Simulation summary

| Crystal | Space group | Theory | Result |
|---|---|---|---|
| La9Ni2In3 | P-3m1 | r2SCAN | unit cell volume 443.2 Å³; number of atoms in the cell 14 |
| Bi2Sr2CdCu2O8 | I4/mmm | LDA | unit cell volume (30 atoms) 405.5 Å³ |